With DFT-r2SCAN, we obtain for Li2Nd2Si3 (Cmcm) a (ρλ)_max (worst transport axis) of 111 ×10⁻¹⁶ Ω m².
With DFT-r2SCAN, we obtain for ThCuIn (F-43m) a solar absorptance αs (opaque) of 49 %, a fraction of daylight transmitted by a 10-nm-thick film of 24 % and a mean imaginary part of the interband dielectric function from 800 to 2500 nm of 26.
Calculations on ordered ZrIn0.5Al0.25Ga0.25 (Cmmm) (2 + 2 superlattice) with DFT-r2SCAN yield a ΔEf of -0.45 eV per atom.
Calculations on NiPt (P2) with DFT-r2SCAN yield a (ρλ)_max (worst transport axis) of 11.9 ×10⁻¹⁶ Ω m² and a spin polarization of the current of 23 %.
Calculations on the (100) surface of Zr2Ta2WC5 (C2/m) (9.2 Å film) with DFT-r2SCAN yield an E_vac − EF of 4.24 eV.
Calculations on Cu3TaTe2Se2 (Cmm2) with r2SCAN+rVV10 shifted to the HSE06 gap yield a refractive index at 589 nm for light polarized along a of 3.37, a refractive index for 589 nm light polarised parallel to the b-axis of 3.19 and a refractive index along the c axis at 589 nm of 3.22.
Calculations on Fe2Au5As3 (Cmc21) with r2SCAN+rVV10 yield a site magnetic moment (max.) of 2.90 μB, a magnetization of 0.00 T, an absolute value of the spin polarization at EF of 0.00 % and a FM stabilisation energy against the most favourable competing order of -36 meV per magnetic atom.
Calculations on ScCoP (P-62m) with DFT-r2SCAN yield a net spin moment of 0.00 μB per atom.
Calculations on In7Ga2 (P-31m) with DFT-r2SCAN yield an electron occupation of the 4p subshell per gallium atom of 1.9 and a centroid of the occupied Ga 4p PDOS (EF = 0) of -3.21 eV.
With r2SCAN+rVV10, we obtain for C6H38B2MgN18 (R-3) a hole effective mass in the ab plane of 6.5 m_0 and an effective mass of holes in the c direction of 15 m_0.
Calculations on VNi2Ir2 (C2/m) with DFT-r2SCAN yield a vanadium 3d density of states at the Fermi energy per eV per vanadium atom of 1.50, a nickel 3d density of states at the Fermi energy per eV per nickel atom of 1.15 and an iridium 5d density of states at the Fermi energy per eV per iridium atom of 1.00.
Calculations on CsRbAg2HfTe4 (P2) with r2SCAN+rVV10 yield a computed bandgap of 1.69 eV.